At the HSE06 level, oldhamite (CaS) shows a calculated smallest direct gap of 4.32 eV. As measured, it has a smallest direct gap of 5.34 eV (NaCl structure, 2 K, at X).